{"compound": "Ge2YZn", "space_group": "I4/mmm", "method": "r2SCAN", "ε2^inter(0.5 eV)": 87, "ε2^inter(0.75 eV)": 53, "ε2^inter(1 eV)": 32, "ε2^inter(1.25 eV)": 23, "ε2^inter(1.5 eV)": 21, "ε2^inter(2 eV)": 13}
{"compound": "Cu2MgSnTe4", "space_group": "I-42m", "system": "v(Mg) center, at the chemical potential limit most favorable to the defect", "method": "r2SCAN+rVV10 with HSE06 band edges", "remark": "further charges may be stable", "midgap formation energy [eV]": 0.80}
{"compound": "NaO4RhZr", "space_group": "Imma", "system": "Al(Zr) center", "method": "r2SCAN with HSE06 band edges", "remark": "further charges may be stable", "acceptor ionization energy (0/1−) [eV]": 0.60, "(0/1−) acceptor level below the conduction band [eV]": 2.48}
{"compound": "Ga2LaMgNi", "space_group": "Imm2", "method": "r2SCAN", "Vzz(La) [×10²¹ V/m²]": 11.6, "asymmetry parameter η of the La EFG tensor": 0.29, "La NQCC (absolute value) [MHz]": 57.6, "highest La NQR frequency [MHz]": 12.2, "Vzz(Mg) [×10²¹ V/m²]": 0.63, "asymmetry parameter η of the Mg EFG tensor": 0.76}
{"compound": "CoHfLa2O6", "space_group": "P21/c", "method": "r2SCAN+U", "mean atomic volume [Å³ per atom]": 13.3}
{"compound": "Se5Sr2ZnZr", "space_group": "Cmc21", "method": "r2SCAN+rVV10", "mean atomic volume [Å³ per atom]": 25.5}
{"compound": "Sc3Te", "space_group": "Cmcm", "method": "r2SCAN", "magnetic moment [Bohr magnetons per atom]": 0.25}
{"compound": "thorium dioxide (110) on a gallium phosphide (110) substrate", "method": "r2SCAN+rVV10 with HSE06 band edges", "valence-band edge of ThO2 above that of GaP [eV]": -3.19, "conduction-band edge of ThO2 above that of GaP [eV]": 0.626}
{"compound": "PdPt2Sn4", "space_group": "R-3m", "method": "r2SCAN", "calculated E_gap [eV]": 0.00}
{"compound": "HfZrTiPd4As4", "space_group": "Pm", "system": "electrons", "method": "r2SCAN + SOC", "remark": "The undoped crystal's own electrons and holes change the coefficient by 10 μV/K or more up to 10²⁰ per cm³ at 300 K, up to 10²¹ at 600 K and up to 10²¹ at 900 K, and the second set's often at heavier doping and lower temperature too. Those values, of which some even have their sign reversed, hang on the overlap, and on giving electrons and holes the same relaxation time. r2SCAN can close a real gap. HSE06 gives these bands no gap", "maximum PF/τ at 300 K [×10¹⁰ W/(m K² s)]": 3.4, "maximum PF/τ at 600 K [×10¹⁰ W/(m K² s)]": 4.4, "maximum PF/τ at 900 K [×10¹⁰ W/(m K² s)]": 1.8}
{"compound": "CuMg2Pt5", "space_group": "I4/mmm", "system": "v(Mg)^{0} center, simulation box of 32 atoms", "method": "PBEsol", "density of states N(E) averaged over approximately EF ± 0.4 eV [states/eV per atom]": 0.679}
{"compound": "ZrNi2P2", "space_group": "I4/mmm", "system": "-1% biaxial strain in the (100) plane", "method": "HSE06", "mean atomic volume [Å³ per atom]": 12.6}
{"compound": "Y3Cu4Ge2", "space_group": "P-62m", "method": "r2SCAN", "unscreened intraband plasma energy [eV]": 3.84, "lowest unscreened intraband plasma energy over electric-field directions [eV]": 3.48, "lowest volume plasmon energy Ep [eV]": 14.52, "solar absorptance αs (opaque) [%]": 50, "visible light transmittance of a 10 nm film [%]": 27, "spectral width of the hyperbolic regime [eV]": 0.00}
{"compound": "monoclinic As2Zn", "system": "H(i) center, at the chemical potential limit most favorable to the defect", "method": "r2SCAN with HSE06 band edges", "midgap formation energy [eV]": 1.69}
{"compound": "ordered zinc blende GeSi", "system": "Mn(i) diffusion, 1+ charge state, unpaired electrons: 4", "method": "HSE06", "3D migration barrier [eV]": 0.56}
{"compound": "CdZnS2", "space_group": "Pmc21", "system": "(100) surface, ending in ZnS over CdS, from the bulk band edges", "method": "r2SCAN", "surface electron affinity χ [eV]": 4.41}
{"compound": "C5H6O3", "space_group": "P212121", "method": "HSE06", "calculated smallest direct band-gap energy Eg,dir [eV]": 6.33, "calculated SOC-corrected band gap [eV]": 6.26}
{"compound": "B2MgS3Se", "space_group": "Cm", "system": "biaxial ε∥ = +1.5%, (100) plane", "method": "PBEsol", "strain energy per atom [meV atom⁻¹]": 2.709, "mean biaxial stress (tension positive) [GPa]": 1.631}
{"compound": "Ta3Mn8In", "space_group": "P3m1", "method": "r2SCAN", "maximum local spin magnetic moment μ_spin within a sphere [μB]": 3.02}
{"compound": "I4KRb3", "space_group": "Cmmm", "system": "biaxial ε∥ = -1%, (001) plane", "method": "r2SCAN", "wavenumber of the lowest-lying optical phonon at the Brillouin zone centre (negative if imaginary) [cm⁻¹]": 24.33, "relative permittivity εr (electronic contribution, averaged over directions)": 2.680, "static refractive index n(0) averaged over directions": 1.637}
{"compound": "nickel monoaluminide (110) on top of gadolinium niobate (010), fit 2", "method": "r2SCAN+rVV10 with HSE06 band edges", "remark": "this method failed a lab check: a barrier's change between two metals on one substrate; 4f levels left out", "Schottky barrier to the conduction band [eV]": 0.640, "Schottky barrier to the valence band [eV]": 4.55}
{"compound": "AgAlCu2", "space_group": "P-6m2", "method": "TPSS", "remark": "doubtful: it includes the strain energy of another functional's geometry", "formation enthalpy [eV atom⁻¹]": -0.03}
{"compound": "AgBiIn2NiSb", "space_group": "C2", "system": "under 2 GPa", "method": "MACE-MPA-0 (machine-learned potential)", "wavenumber of the lowest-lying optical phonon at the Brillouin zone centre (negative if imaginary) [cm⁻¹]": 18.76}
{"compound": "C4H8CdF4MoN2O4", "space_group": "P3221", "method": "r2SCAN+rVV10 shifted to the HSE06 gap", "refractive index extrapolated to infinite wavelength": 1.70, "high-frequency dielectric constant": 2.90, "refractive index at a wavelength of 589 nm": 1.73, "birefringence Δn at long wavelengths": 0.035, "optical birefringence at 589 nm": 0.035, "Abbe number Vd": 32}